First-principles data

Sn₂InSb [I-42d] was studied in r2SCAN+rVV10, where its unit-cell volume equals 563.5 Å³, its number of formula units Z equals 4 and its volume per atom equals 35.22 Å³.
Within PBEsol, Sn₄Li₃Pt [P2/m] is found to have a conventional cell volume of 170.6 Å³ and a number of formula units Z of 1.